{"compound": "NaLi₂Al₃Sb₂Te₂Br₂", "space_group": "P3m1", "method": "r²SCAN+rVV10", "net magnetic moment [μB/formula unit]": 0.00}
{"compound": "BaAgZnAlTe₄", "space_group": "I4̄", "method": "r²SCAN+rVV10", "net magnetic moment [μB/formula unit]": 0.00}
{"compound": "BeAl₂SnN₄", "space_group": "Pmc2₁", "method": "DFT (r2SCAN)", "net magnetic moment [μB/formula unit]": 0.00}
{"compound": "PbCoMnF₆", "space_group": "P312", "method": "hybrid DFT (HSE06)", "remark": "the magnetic order is undecided", "net magnetic moment [μB/formula unit]": 0.00}
{"compound": "LaCe₃O₄Se₃", "space_group": "Amm2", "method": "DFT (r2SCAN)", "net magnetic moment [μB/formula unit]": 0.98}
{"compound": "TiTa₄", "space_group": "R3̄m", "method": "DFT (r2SCAN)", "remark": "the magnetic order is undecided", "net magnetic moment [μB/formula unit]": 0.49}
{"compound": "BaIr₂In₉", "space_group": "P6/mmm", "method": "DFT (r2SCAN)", "net magnetic moment [μB/formula unit]": 0.00}
{"compound": "Ni₉Cu₂Ag", "space_group": "C2/m", "method": "DFT (r2SCAN)", "remark": "another spin order may be lower", "net magnetic moment [μB/formula unit]": 6.17}
{"compound": "Cr₄AgZnTe₂Se₆", "space_group": "R3m", "method": "HISS", "remark": "another spin order may be lower", "net magnetic moment [μB/formula unit]": 11.11}
{"compound": "Ti₂MnGa", "space_group": "F4̄3m", "method": "DFT (r2SCAN)", "net magnetic moment [μB/formula unit]": 0.00}
{"compound": "Mn₃Sn", "space_group": "P6₃/mmc", "method": "DFT (LDA)", "remark": "other calculations of this phase find no net moment", "net magnetic moment [μB/formula unit]": 4.65}
{"compound": "Sr₂RuSnO₆", "space_group": "I4/m", "method": "DFT (PBE)", "remark": "another spin order may be lower", "net magnetic moment [μB/formula unit]": 2.0}
{"compound": "VIrCoAl", "space_group": "F4̄3m", "method": "hybrid DFT (HSE06)", "net magnetic moment [μB/formula unit]": 2.0}
{"compound": "α-chromia", "method": "LAK", "net magnetic moment [μB/formula unit]": 0.00}
{"compound": "Cu₂RuS₃", "space_group": "Cc", "method": "r²SCAN+rVV10", "net magnetic moment [μB/formula unit]": 0.00}
{"compound": "Cs₂Pt₄Ge₃Si", "space_group": "Cmcm", "method": "DFT (r2SCAN)", "net magnetic moment [μB/formula unit]": 0.00}
{"compound": "V₄CoGe₃", "space_group": "P3̄1m", "method": "DFT (PBEsol)", "remark": "the magnetic order is undecided", "net magnetic moment [μB/formula unit]": 0.00}
{"compound": "Rb₃Hg₂Cl₇", "space_group": "I4/mmm", "method": "r²SCAN+rVV10", "net magnetic moment [μB/formula unit]": 0.00}
{"compound": "CoO (cobalt(II) oxide)", "space_group": "Pm3̄n", "method": "r²SCAN+U", "net magnetic moment [μB/formula unit]": 0.00}
{"compound": "Bi(NH₂)Se", "space_group": "Immm", "method": "optB86b-vdW", "net magnetic moment [μB/formula unit]": 0.00}
{"compound": "BeBP2", "space_group": "P-4m2", "method": "DFT (r2SCAN)", "net magnetic moment [μB/formula unit]": 0.00}
{"compound": "BaMn₃CuAs₃", "space_group": "Cmmm", "method": "DFT (r2SCAN)", "net magnetic moment [μB/formula unit]": 0.00}
{"compound": "Y2C electride", "space_group": "R-3m", "method": "r²SCAN+D4", "net magnetic moment [μB/formula unit]": 0.29}
{"compound": "Nb3GeN", "space_group": "Cmcm", "method": "DFT (r2SCAN)", "net magnetic moment [μB/formula unit]": 0.00}